Crystal  Space group  Method  Remark  Magnetic moment [μB/formula unit]
VFeB3  Cmcm  DFT (r2SCAN)  -  0.00
β-Mn₂V₂O₇  -  r²SCAN+rVV10  -  10.00
Ti₂MnFeRuCu  P4/nmm, #129  DFT (r2SCAN)  the magnetic order is undecided  1.9
Eu-Pt compound Eu₂Pt  Fm3̄m, #225  WC  another spin order may be lower  13.97
Mn-Co-Pd compound MnCo₃Pd  Imm2, #44  DFT (PBEsol)  doubtful; another spin order may be lower  2.53
K4GaNbN4  Pban  DFT (PBEsol)  -  0.00
KMnSbO₄  R3̄, #148  DFT (r2SCAN)  -  0.00
KRuO4  I41/a  DFT (r2SCAN)  -  0.00
Ba₂Eu₂SbAsO  I4mm, #107  r²SCAN+rVV10  -  13.98
cobalt palladium platinum nitride CoPdPt₂N  P4/mmm, #123  OFR2  another spin order may be lower  1.87
Na-Pd-Tl compound Na₅Pd₂Tl₅  C2/m, #12  DFT (r2SCAN)  -  0.00
terbium indium sulfide Tb₃InS  Pnma, #62  r²SCAN+rVV10  4f moments left out  0.00
lanthanum manganese oxide La₄Mn₃O₁₂  C2/m, #12  DFT (r2SCAN)  -  0.00
strontium yttrium iron oxide Sr₂YFeO₆  Fm3̄m, #225  PBEsol+U  another spin order may be lower  3.0
Ba-Pd-Ag compound Ba₄Pd₉Ag₄  R3̄m, #166  DFT (r2SCAN)  -  0.00
barium chromium chloride BaCrCl₄  C2/m, #12  r²SCAN+U+rVV10  -  0.00
V-Fe compound VFe  Cmmm, #65  DFT (PBE)  -  0.00
calcium antimonide Ca₅Sb₃  I4/mcm, #140  DFT (PBE)  -  0.94
BeZnGe₂Sb₄  I4̄2m, #121  HSEsol  -  0.00
niobium chromium phosphide NbCrP₃  Cm, #8  r²SCAN+rVV10  -  0.00
cesium chromium telluride Cs₂Cr₃Te₆  C2/m, #12  DFT (r2SCAN)  the magnetic order is undecided  8.52
Sr4SeS3  Pm-3m  hybrid DFT (HSE06)  -  0.00
K₂N₂Cl  C2/m, #12  vdW-DF3-opt2  the magnetic order is undecided  0.47
Mn-Fe-Pd-Co compound Mn₂FePdCo₂  P4mm, #99  r²SCAN+rVV10  another spin order may be lower  13.98